{"formula": "GdMo2Al4", "sg": "I4/mmm", "xc": "a learned potential, quasi-harmonic to first order, at constant pressure, on a structure that the potential relaxed and DFT didn't", "heat capacity at constant pressure at 300 K by a learned potential [J/(mol K)]": 158.2}
{"formula": "WTa2B2", "sg": "P4/mbm", "xc": "PET-OMAD, quasi-harmonic to first order, at constant pressure (on a structure that the potential relaxed and DFT didn't)", "heat capacity at constant pressure at 300 K by a learned potential [J/(mol K)]": 101.0}
{"formula": "Al3PtNi", "sg": "P-3m1", "xc": "a learned potential, quasi-harmonic to first order, at constant pressure, on a structure that the potential relaxed and DFT didn't", "heat capacity at constant pressure at 300 K by a learned potential [J/(mol K)]": 113.0}
{"formula": "Sn12Pt4Ba", "sg": "Im-3", "xc": "a learned potential, quasi-harmonic to first order, at constant pressure, on a structure that the potential relaxed and DFT didn't", "heat capacity at constant pressure at 300 K by a learned potential [J/(mol K)]": 418}
{"formula": "Ga3Nb2Zr3B", "sg": "P63/mcm", "xc": "a learned potential, quasi-harmonic to first order, at constant pressure, on a structure that the potential relaxed and DFT didn't", "heat capacity at constant pressure at 300 K by a learned potential [J/(mol K)]": 206.1}
{"formula": "Bi3NiZr5", "sg": "P63/mcm", "xc": "a learned potential, quasi-harmonic to first order, at constant pressure, on a structure that the potential relaxed and DFT didn't", "heat capacity at constant pressure at 300 K by a learned potential [J/(mol K)]": 219.6}
{"formula": "Ni3La3Sb4", "sg": "I-43d", "xc": "a learned potential, quasi-harmonic to first order, at constant pressure, on a structure that the potential relaxed and DFT didn't", "heat capacity at constant pressure at 300 K by a learned potential [J/(mol K)]": 247}
{"formula": "WAlErO6", "sg": "P312", "xc": "PET-OMat, quasi-harmonic to first order, at constant pressure (on a structure that the potential relaxed and DFT didn't)", "heat capacity at constant pressure at 300 K by a learned potential [J/(mol K)]": 166.5}
{"formula": "filled skutterudite LaOs4P12", "sg": "Im-3", "xc": "a learned potential, quasi-harmonic to first order, at constant pressure, on a structure that the potential relaxed and DFT didn't", "heat capacity at constant pressure at 300 K by a learned potential [J/(mol K)]": 359}
{"formula": "C40 niobium digermanide (NbGe2)", "xc": "a learned potential, quasi-harmonic to first order, at constant pressure, on a structure that the potential relaxed and DFT didn't", "heat capacity at constant pressure at 300 K by a learned potential [J/(mol K)]": 71.1}
{"formula": "GaZn2Ir5B2", "sg": "P4/mbm", "xc": "a learned potential, quasi-harmonic to first order, at constant pressure, on a structure that the potential relaxed and DFT didn't", "heat capacity at constant pressure at 300 K by a learned potential [J/(mol K)]": 225}
{"formula": "zinc pyrovanadate (Zn2V2O7)", "sg": "P21/c", "xc": "a learned potential, quasi-harmonic to first order, at constant pressure, on a structure that the potential relaxed and DFT didn't", "heat capacity at constant pressure at 300 K by a learned potential [J/(mol K)]": 206}
{"formula": "In9Ho", "sg": "Cmmm", "xc": "a learned potential, quasi-harmonic to first order, at constant pressure, on a structure that the potential relaxed and DFT didn't", "heat capacity at constant pressure at 300 K by a learned potential [J/(mol K)]": 260}
{"formula": "MoScB4", "sg": "Pbam", "xc": "a learned potential, quasi-harmonic to first order, at constant pressure, on a structure that the potential relaxed and DFT didn't", "heat capacity at constant pressure at 300 K by a learned potential [J/(mol K)]": 96.0}
{"formula": "Hf9Mg4Li2N14", "sg": "P-3m1", "xc": "a learned potential, quasi-harmonic to first order, at constant pressure, on a structure that the potential relaxed and DFT didn't", "heat capacity at constant pressure at 300 K by a learned potential [J/(mol K)]": 557}
{"formula": "Ga5Zn6Y3", "sg": "Immm", "xc": "a learned potential, quasi-harmonic to first order, at constant pressure, on a structure that the potential relaxed and DFT didn't", "heat capacity at constant pressure at 300 K by a learned potential [J/(mol K)]": 344}
{"formula": "potassium lanthanum sulfide (KLaS2)", "sg": "Fd-3m", "xc": "a learned potential, quasi-harmonic to first order, at constant pressure, on a structure that the potential relaxed and DFT didn't", "heat capacity at constant pressure at 300 K by a learned potential [J/(mol K)]": 95.6}
{"formula": "Ir7Mg4Sb6", "sg": "Im-3m", "xc": "a learned potential, quasi-harmonic to first order, at constant pressure, on a structure that the potential relaxed and DFT didn't", "heat capacity at constant pressure at 300 K by a learned potential [J/(mol K)]": 410}
{"formula": "MgNi3N", "sg": "Pm-3m", "xc": "PET-OMat, quasi-harmonic to first order, at constant pressure (on a structure that the potential relaxed and DFT didn't)", "heat capacity at constant pressure at 300 K by a learned potential [J/(mol K)]": 108.5}
{"formula": "Zn3Cd8Hg6La2", "sg": "R-3m", "xc": "a learned potential, quasi-harmonic to first order, at constant pressure, on a structure that the potential relaxed and DFT didn't", "heat capacity at constant pressure at 300 K by a learned potential [J/(mol K)]": 492}
{"formula": "Sn5Nb3Cs2Br", "sg": "R-3m", "xc": "a learned potential, quasi-harmonic to first order, at constant pressure, on a structure that the potential relaxed and DFT didn't", "heat capacity at constant pressure at 300 K by a learned potential [J/(mol K)]": 274}